Simulation summary

With DFT-r2SCAN, we obtain for GaB3Sb2As2 (No. 8) a shortest center-to-vertex distance in the B coordination polyhedron of 2.103 Å and a d_max from B to its first coordination shell of 2.386 Å.